Ti2As [I4/mmm], interstitial He (He_i) | r2SCAN meta-GGA | binding energy of one added He atom -3.22 eV | volume that one added He atom takes up 8.7 Å³ | change of the cell's net moment with one He atom added 0.00 μB